Computed values

[r2SCAN] Pd2MgY [Fm-3m]: bulk modulus = 96 GPa
[r2SCAN] In3Y9O2 [P-3m1]: bulk modulus = 72 GPa
[PBEsol] Mg2Zn4GeO8 [I4/mmm]: bulk modulus = 158 GPa
[r2SCAN] Ga3CuPd4Ba2 [P-4m2]: bulk modulus = 77 GPa